* La3AsO6 (space group R-3): r2SCAN+D3(BJ)-ATM unit cell volume (hexagonal axes) 998.0 Å³, number of formula units Z 6, volume per atom 16.63 Å³
* FeSb5Zr3 (space group #189): DFT (r2SCAN) unit cell volume (18 atoms) 407.2 Å³, volume per atom 22.62 Å³
* indium gallium zinc oxide (InGaZnO4) (space group #160): SOGGA11 unit cell volume (hexagonal axes, Z = 3) 253.9 Å³
* Ge2NSc2V2 (space group #139): DFT (r2SCAN) unit cell volume (14 atoms) 220.6 Å³, volume per atom 15.76 Å³
* Hf3Rh6Zn2Ga (space group Immm): MACE-MPA-0 (machine-learned potential) unit cell volume (24 atoms) 368.6 Å³, volume per atom 15.36 Å³
* Pb3Sb (space group Pm): DFT (LDA) unit cell volume (Z = 1) 118.0 Å³, volume per atom 29.50 Å³
* NaAl2S3I (space group Cm): mBEEF (remark: doubtful: the cell may not be fully relaxed) unit cell volume (Z = 2) 372.7 Å³
* Ti2HfIr2CoGa2 (space group P-4m2): hybrid DFT (HSE06) (remark: doubtful: it relaxed to a cell whose proportions differ from the given one's by over 8%) unit cell volume (8 atoms) 118.1 Å³, volume per atom 14.77 Å³
* NbPd2Ta (space group #123): DFT (r2SCAN) unit cell volume 64.30 Å³, number of formula units Z 1
* Pt2Ta5 (space group #139): SOGGA unit cell volume 236.0 Å³, number of formula units Z 2, volume per atom 16.85 Å³
* Be2Co2H (space group #123): DFT (r2SCAN) unit cell volume 37.15 Å³, number of formula units Z 1
* I2SSb2Se (space group #6): r2SCAN+rVV10 unit cell volume (Z = 1) 195.3 Å³
* AlInS2 (space group #140): DFT (r2SCAN) unit cell volume 365.1 Å³, number of formula units Z 4
* Cs3KO4Sn (space group #14): DFT (r2SCAN) unit cell volume (36 atoms) 878.8 Å³
* InGa3PSb3 (space group R3m): PET-OMat-S (machine-learned potential) unit cell volume (hexagonal axes, 24 atoms) 698.0 Å³, volume per atom 29.08 Å³
* As5Ta3 (space group #47): PET-OMat-S (machine-learned potential) unit cell volume (8 atoms) 137.6 Å³, volume per atom 17.21 Å³
* GeRu4SnZn2 (space group #123): r2SCAN+D3(BJ)-ATM unit cell volume 112.2 Å³, number of formula units Z 1
* Ba2O6TeZn (space group #225): PET-OMAD-S (machine-learned potential) unit cell volume (Z = 4) 547.4 Å³
* BiNbO6Pb2 (space group #38): MACE-MPA-0 (machine-learned potential) unit cell volume 352.1 Å³, number of formula units Z 2
* Cu2Pb3Se2Te3 (space group #160): DFT-PBEsol unit cell volume (hexagonal axes, Z = 3) 758.6 Å³, volume per atom 25.29 Å³
* tungsten silicide (WSi2) (space group #225): DFT-PBEsol unit cell volume 199.6 Å³, number of formula units Z 4, volume per atom 16.63 Å³
* tetragonal perovskite barium plumbate: DFT-PBEsol unit cell volume (20 atoms) 312.4 Å³
* AuH4K3O4 (space group #44): DFT-PBEsol unit cell volume 310.8 Å³, number of atoms in the cell 24, volume per atom 12.95 Å³
* Mg2SrZn2 (space group #12): DFT (r2SCAN) unit cell volume (Z = 2) 250.8 Å³
* Ge3O8Si (space group #14): DFT (r2SCAN) unit cell volume 213.8 Å³, number of formula units Z 2, volume per atom 8.910 Å³
* Cu3GaIn2Te6 (space group #5): hybrid DFT (HSE06) unit cell volume (Z = 4) 1421 Å³
* CsIrO6W (space group #74): DFT (r2SCAN) unit cell volume (36 atoms) 535.0 Å³, volume per atom 14.86 Å³
* scheelite-type CsTcO4 (space group I41/a): DFT (r2SCAN) unit cell volume 507.9 Å³, number of atoms in the cell 24, volume per atom 21.16 Å³
* strontium trisulfide (SrS3) (space group #7): PET-MAD-S 1.6 (machine-learned potential) unit cell volume 201.8 Å³, number of atoms in the cell 8
* orthorhombic heptachromium tricarbide: PBE+D3 unit cell volume (40 atoms) 366.0 Å³
* H3KV (space group #221): r2SCAN+rVV10 unit cell volume 58.55 Å³, number of atoms in the cell 5, volume per atom 11.71 Å³
* AcSb (space group Fm-3m): hybrid DFT (HSE06) unit cell volume 312.2 Å³, number of formula units Z 4, volume per atom 39.03 Å³